Computed values

We ran r²SCAN+rVV10 on Cu1 O16 S2 Sb6 [P-1] and found that its n-type DOS effective mass is 17 mₑ, its effective density of states in the conduction band at room temperature is 1.7e+21 cm⁻³, its separation between the lowest conduction band and the next one of the same spin is 2.34 eV, its hole mass is 5.4 mₑ, its hole mass m_h along the layers is 4.3 mₑ and its hole density-of-states effective mass is 4.0 mₑ.

When Cl1 Cs3 O4 Te1 [P-43m] is calculated with r²SCAN+rVV10, the n-type DOS effective mass is 0.68 mₑ, the effective density of states in the conduction band at room temperature is 1.4e+19 cm⁻³, the splitting between the lowest and second-lowest conduction bands is 2.53 eV, the hole mass is 9.3 mₑ, the hole density-of-states effective mass is 17 mₑ and the effective density of states in the valence band at room temperature is 1.8e+21 cm⁻³.

When F6 Na2 W1 [P4_2/mnm] is calculated with r²SCAN+U, the n-type DOS effective mass is 15 mₑ, the effective density of states in the conduction band at room temperature is 1.5e+21 cm⁻³, the separation between the lowest conduction band and the next one of the same spin is 0.00 eV, the energy distance to the bottom of the conduction band of opposite spin is 0.97 eV, the hole mass is 17 mₑ and the hole density-of-states effective mass is 6.9 mₑ.

When K2Se5 (potassium pentaselenide) [C2/m] is calculated with r²SCAN+rVV10, the n-type DOS effective mass is 1.1 mₑ, the effective density of states in the conduction band at room temperature is 2.9e+19 cm⁻³, the splitting between the lowest and second-lowest conduction bands is 0.64 eV, the hole mass is 0.45 mₑ, the hole density-of-states effective mass is 0.54 mₑ and the effective density of states in the valence band at room temperature is 1e+19 cm⁻³.

When Ag1 Fe1 O8 Se2 [C2/m] is calculated with r²SCAN+U, the n-type DOS effective mass is 12 mₑ, the effective density of states in the conduction band at room temperature is 9.9e+20 cm⁻³, the separation between the lowest conduction band and the next one of the same spin is 0.12 eV, the hole mass is 7.7 mₑ, the hole density-of-states effective mass is 11 mₑ and the effective density of states in the valence band at room temperature is 8.9e+20 cm⁻³.

When Cl6 In1 Pd1 Rb1 [P312] is calculated with r²SCAN+rVV10, the n-type DOS effective mass is 15 mₑ, the effective density of states in the conduction band at room temperature is 1.4e+21 cm⁻³, the separation between the lowest conduction band and the next one of the same spin is 0.00 eV, the hole mass is 31 mₑ, the hole density-of-states effective mass is 18 mₑ and the effective density of states in the valence band at room temperature is 2e+21 cm⁻³.

When maricite sodium nickel phosphate is calculated with r²SCAN+U, the n-type DOS effective mass is 13 mₑ, the effective density of states in the conduction band at room temperature is 1.2e+21 cm⁻³, the separation between the lowest conduction band and the next one of the same spin is 0.00 eV, the hole mass is 3.9 mₑ, the hole density-of-states effective mass is 7.2 mₑ and the effective density of states in the valence band at room temperature is 4.9e+20 cm⁻³.

We ran r²SCAN on C3 Cs1 Fe1 N3 [Fm-3m] and found that its n-type DOS effective mass is 8.9 mₑ, its effective density of states in the conduction band at room temperature is 6.7e+20 cm⁻³, its splitting between the lowest and second-lowest conduction bands is 0.00 eV, its hole mass is 1.9 mₑ, its hole density-of-states effective mass is 5.7 mₑ and its effective density of states in the valence band at room temperature is 3.4e+20 cm⁻³.

When Cr1 Cs1 O7 P2 [P2_1/c] is calculated with r²SCAN+U, the n-type DOS effective mass is 5.8 mₑ, the effective density of states in the conduction band at room temperature is 3.5e+20 cm⁻³, the separation between the lowest conduction band and the next one of the same spin is 0.00 eV, the hole mass is 7.6 mₑ, the hole density-of-states effective mass is 13 mₑ and the effective density of states in the valence band at room temperature is 1.2e+21 cm⁻³.

When Li2Ti2CoRhSn2 [P-4m2] is calculated with r²SCAN, the n-type DOS effective mass is 3.8 mₑ, the effective density of states in the conduction band at room temperature is 1.8e+20 cm⁻³, the splitting between the lowest and second-lowest conduction bands is 0.22 eV, the hole mass is 1.7 mₑ, the hole density-of-states effective mass is 3.0 mₑ and the effective density of states in the valence band at room temperature is 1.3e+20 cm⁻³.

We ran r²SCAN on SrAu2(SO4)4 [C2/c] and found that its n-type DOS effective mass is 13 mₑ, its effective density of states in the conduction band at room temperature is 1.2e+21 cm⁻³, its splitting between the lowest and second-lowest conduction bands is 0.00 eV, its hole mass is 5.9 mₑ, its hole density-of-states effective mass is 5.6 mₑ and its effective density of states in the valence band at room temperature is 3.3e+20 cm⁻³.

We ran r²SCAN+rVV10 on Al1 As3 Ba3 [Cmce] and found that its n-type DOS effective mass is 0.74 mₑ, its effective density of states in the conduction band at room temperature is 1.6e+19 cm⁻³, its splitting between the lowest and second-lowest conduction bands is 0.32 eV, its hole mass is 1.0 mₑ, its hole density-of-states effective mass is 1.8 mₑ and its effective density of states in the valence band at room temperature is 6.3e+19 cm⁻³.

When K4 Np1 O12 Ta3 [Im-3m] is calculated with r²SCAN, the n-type DOS effective mass is 11 mₑ, the effective density of states in the conduction band at room temperature is 8.9e+20 cm⁻³, the separation between the lowest conduction band and the next one of the same spin is 0.00 eV, the energy distance to the bottom of the conduction band of opposite spin is 0.39 eV, the hole mass is 6.3 mₑ and the hole density-of-states effective mass is 4.5 mₑ.

We ran r²SCAN on Rb2Mg(SeO4)2·6H2O [P2_1/c] and found that its n-type DOS effective mass is 0.62 mₑ, its effective density of states in the conduction band at room temperature is 1.2e+19 cm⁻³, its splitting between the lowest and second-lowest conduction bands is 0.54 eV, its hole density-of-states effective mass is 33 mₑ, its effective density of states in the valence band at room temperature is 4.7e+21 cm⁻³ and its energy spacing of the two uppermost valence bands is 0.00 eV.

When Ca1 Cr1 O6 Si2 [Pbca] is calculated with r²SCAN+U, the n-type DOS effective mass is 4.9 mₑ, the effective density of states in the conduction band at room temperature is 2.7e+20 cm⁻³, the separation between the lowest conduction band and the next one of the same spin is 0.00 eV, the hole mass is 37 mₑ, the hole density-of-states effective mass is 12 mₑ and the effective density of states in the valence band at room temperature is 1.1e+21 cm⁻³.

When C13H19ClO3 [P2_1] is calculated with r²SCAN+rVV10, the n-type DOS effective mass is 14 mₑ, the effective density of states in the conduction band at room temperature is 1.3e+21 cm⁻³, the splitting between the lowest and second-lowest conduction bands is 0.00 eV, the hole mass is 13 mₑ, the hole density-of-states effective mass is 14 mₑ and the effective density of states in the valence band at room temperature is 1.3e+21 cm⁻³.